Crystal  Symmetry  Method  Vibrational entropy at 50 K [J/(mol K)]  Vibrational entropy at 100 K [J/(mol K)]  Vibrational entropy at 200 K [J/(mol K)]  Vibrational entropy at 298 K [J/(mol K)]  Vibrational entropy at 600 K [J/(mol K)]  Vibrational entropy at 1000 K [J/(mol K)]  experiment
ε-Fe2N  P-31m  r²SCAN  3.3  16.5  45.0  68.1  115.2  152.4  Fe2N (phase not stated): standard entropy = 101.86 J/(mol K) (298 K)
intermetallic Zr₅Ir₃  P6₃/mcm  r²SCAN  40.0  120.0  237.6  312.8  449.6  550.4  -
Ag4SiO4  P42/n  r²SCAN  50.4  112.5  201.6  267.3  403.2  512.1  -
zirconium nickel phosphide (Zr₉Ni₂P₄)  P4/mbm  r²SCAN  27  122  306  438  688  876  -
lanthanum zinc palladium oxide (La₂ZnPdO₆)  P2₁/c  r²SCAN  16  60  151  226  382  505  -
L12 TiPt3  Pm-3m  r²SCAN  16.4  54.0  111.2  148.8  216.8  267.6  -
strontium chromium titanium oxide (Sr₃Cr₂TiO₉)  C2  r2SCAN+U  15  70  196  303  532  716  -
bismuth aluminum selenide (BiAlSe)  P2₁/m  r2SCAN+rVV10  24.6  51.6  91.2  117.9  168.3  206.1  -